1. BaThTe3 (Pnma, No. 62), temperature: 900, bands: hse06, carriers: holes, doping: 19: AMSET without the carriers' screening of phonons (r²SCAN's bands fitted to HSE06's, with spin-orbit coupling) AMSET-predicted Seebeck coefficient α at nh = 10¹⁹ cm⁻³ and T = 900 K 429 μV K⁻¹, AMSET power factor S²σ at optimal hole doping at 900 K 2.2 μW/(cm K²), AMSET best-axis power factor S²σ at optimal hole doping at 900 K 3.7 μW/(cm K²), p-type power factor anisotropy at 900 K (AMSET, best-axis peak over worst-axis value at the same doping) 9.6, dimensionless figure of merit at 900 K, optimized over hole concentration, for an assumed phonon thermal conductivity 0.18
2. LiTiIrSi (F-43m), temperature: 900, bands: hse06, carriers: holes, doping: 19: AMSET without the carriers' screening of phonons (r²SCAN's bands fitted to HSE06's, with spin-orbit coupling) AMSET-predicted Seebeck coefficient α at nh = 10¹⁹ cm⁻³ and T = 900 K 624 μV K⁻¹, AMSET power factor S²σ at optimal hole doping at 900 K 78.7 μW/(cm K²), AMSET best-axis power factor S²σ at optimal hole doping at 900 K 78.7 μW/(cm K²), p-type power factor anisotropy at 900 K (AMSET, best-axis peak over worst-axis value at the same doping) 1.0, dimensionless figure of merit at 900 K, optimized over hole concentration, for an assumed phonon thermal conductivity 2.42